First-principles data

At the r2SCAN level, a Mg_i center in a-Ga40O60 (at.%) (site average, E_F = 0 at the VBM, chemical potential of Mg set to hcp bulk) (remark: the same calculation in HSE06 failed its lab check; a learned potential made the glass; only 1 of 6 sites gave a value) shows a defect formation enthalpy in charge state +1 of -2.02 eV.